crystal & space group & functional & result \\
\hline
SrAl4O7 & C2/c & r²SCAN & static relative permittivity 7.2 \\
tetragonal Cd2AsBr & #122 & r2SCAN+rVV10 & calculated bandgap 0.93 eV \\